Simulation summary

When orthorhombic RbAgH2Br4 [I222] is calculated with GGA-PBEsol, the elastic Debye temperature is 129.2 K. When LaSbO4 [I41/a] is calculated with GGA-PBEsol, the elastic Debye temperature is 301.5 K. When Li2Lu2Pd2SnSi [R3m] is calculated with GGA-PBEsol, the elastic Debye temperature is 306.7 K. We ran GGA-PBEsol on Cs2ZrCl4Br2 [C2/m] and found that its elastic Debye temperature is 124.9 K.